DFT results

formula; space group; functional; result
copper tin sulfide (Cu2SnS3); #36; MACE-MPA-0 (machine-learned potential); unit cell volume (24 atoms) 488.8 Å³
Fe2PtPd9; P4/mmm; EAM (force field); unit cell volume (Z = 1) 170.6 Å³
CsLi3Ta3NbS12; R-3; MACE-MPA-0 (machine-learned potential); "unit cell volume (hexagonal axes) 1234 Å³; number of atoms in the cell 60"
mercury aluminum telluride (HgAl2Te4); #82; r2SCAN+rVV10; unit cell volume (Z = 2) 449.8 Å³
lanthanum yttrium oxide (LaYO3); #194; vdW-DF3-opt2; "unit cell volume (Z = 2) 165.7 Å³; volume per atom 16.57 Å³"
samarium silver oxide (SmAgO2); #166; HSEsol; unit cell volume (hexagonal axes, Z = 3) 207.4 Å³
Ba3Al2Bi4; C2/m; GGA-PBEsol; unit cell volume (Z = 2) 627.5 Å³
Ru; #63; GGA-PBE; unit cell volume (4 atoms) 55.02 Å³
intermetallic Nb8CuNi3; #12; r²SCAN; "unit cell volume 371.8 Å³; number of formula units Z 2"
intermetallic FeRuRh2; #139; r²SCAN; "unit cell volume 107.0 Å³; number of formula units Z 2; volume per atom 13.37 Å³"
Zr3SiO8; #65; GGA-PBEsol; unit cell volume (24 atoms) 274.0 Å³
MgInSnBi; P4mm; r²SCAN; "unit cell volume 108.6 Å³; number of atoms in the cell 4"
GaAl3AsSb3; P3m1; r²SCAN; "unit cell volume 222.5 Å³; number of formula units Z 1"
magnesium zinc aluminum nitride (Mg6Zn2AlN); #123; GGA-PBE; "unit cell volume 216.5 Å³; number of atoms in the cell 10"
mercury manganese oxide (Hg2Mn3O8); #12; r2SCAN+U; "unit cell volume 304.5 Å³; number of formula units Z 2; volume per atom 11.71 Å³"
potassium copper plutonium oxide (K4CuPu3O12); #229; r²SCAN; "unit cell volume 593.6 Å³; number of formula units Z 2"